DFT results

Compound, Space group, Case, Method, Result
ZnCaSi3O8, #2, H at an interstitial site (H_i), "r2SCAN, against HSE06's band edges", "donor transition level below the conduction band minimum 1.84 eV; energy separation between the deepest defect level and the nearest band edge 1.84 eV; acceptor level position above E_v 4.24 eV; ΔE_form(H_i, q = +1, E_F = E_VBM) for a H2 gas reservoir -2.06 eV"
ZnCu2SiTe3S, #8, "Te-on-S antisite defect (TeS), in the growth that favours it most", r2SCAN with HSE06 band edges, formation energy with the Fermi level at midgap -0.09 eV
Bi3Se4, #166, "I replacing Se (ISe) (6-fold site), 1 in 16", HSE06+D3(BJ), electronic DOS in a window of about ±0.4 eV centered on the Fermi energy 0.346 states/eV per atom
Bi2Sn3Ga2, #58, -, "r2SCAN+rVV10, with independent particles", film k at 193 nm 2.05; index of refraction of the film at 193 nm 0.42; thickness giving an optical density (OD) of 3 at a wavelength of 193 nm 58 nm